Computed values

According to r²SCAN with HSE06 band edges, lithium incorporated on the calcium sublattice in Bi2CaHfO6 (R3, #146) (in the growth environment that most promotes this defect) (remark: further charges may be stable) has a formation energy in the +2 charge state with the Fermi level at the valence band maximum of -0.95 eV, a formation energy in the +1 charge state with the Fermi level at the valence band maximum of -0.14 eV and a formation energy in the -1 charge state with the Fermi level at the valence band maximum of 1.92 eV.
At the r²SCAN with HSE06 band edges level, samarium incorporated on the barium sublattice in dolomite-type barium titanium borate (R-3, #148) (in the growth environment that most promotes this defect) (remark: further charges may be stable; The perfect crystal gains by a distortion that a defect or a carrier set off in another calculation, so it is probably unstable at 0 K, and these numbers are for the undistorted form) shows a formation energy in the +1 charge state with the Fermi level at the valence band maximum of -2.35 eV.
According to r²SCAN with HSE06 band edges, a fluorine antisite on the oxygen site in Ba2F4O3W (Cc, #9) (Wyckoff site 4a, (x, y, z) = (0.06, 0.41, 0.18), atomic chemical potentials minimizing the defect formation energy) has a formation energy in the +1 charge state with the Fermi level at the valence band maximum of -3.62 eV and a formation energy in the -1 charge state with the Fermi level at the valence band maximum of 5.25 eV.
At the r²SCAN+rVV10 with HSE06 band edges level, a germanium monovacancy in As3Ge2Si (C2/m, #12) (4i, frac. coords. 0.26 0 0.7, growth conditions minimizing the defect's E_form) (remark: further charges may be stable) shows a formation energy in the -1 charge state with the Fermi level at the valence band maximum of 1.97 eV, a formation energy in the -2 charge state with the Fermi level at the valence band maximum of 3.16 eV and a formation energy in the -3 charge state with the Fermi level at the valence band maximum of 5.07 eV.
According to r²SCAN with HSE06 band edges, nitrogen incorporated on the oxygen sublattice in post-perovskite magnesium metagermanate (Wyckoff site 8f, x = 0, y = 0.37, z = 0.56, optimal growth conditions for forming this defect) has a formation energy in the +3 charge state with the Fermi level at the valence band maximum of -0.38 eV, a formation energy in the +2 charge state with the Fermi level at the valence band maximum of -0.16 eV, a formation energy in the +1 charge state with the Fermi level at the valence band maximum of 1.01 eV, a formation energy in the 0 charge state with the Fermi level at the valence band maximum of 2.74 eV and a formation energy in the -1 charge state with the Fermi level at the valence band maximum of 5.46 eV.
According to r²SCAN with HSE06 band edges, aluminum incorporated on the magnesium sublattice in β-NaFeO2-type magnesium silicon nitride (in the growth environment that most promotes this defect) has a formation energy in the +1 charge state with the Fermi level at the valence band maximum of -2.66 eV.
At the r²SCAN+rVV10 with HSE06 band edges level, La vacancy in BaLaAuTeSe2 (Cmcm) (in the growth that favours it most) (remark: further charges may be stable) shows a formation energy in the +1 charge state with the Fermi level at the valence band maximum of 2.56 eV and a formation energy in the -3 charge state with the Fermi level at the valence band maximum of 3.81 eV.
At the r²SCAN with HSE06 band edges level, silicon incorporated on the phosphorus sublattice in skutterudite cobalt triphosphide (in the growth environment that most promotes this defect) shows a formation energy in the 0 charge state with the Fermi level at the valence band maximum of -0.04 eV and a formation energy in the -1 charge state with the Fermi level at the valence band maximum of -0.03 eV.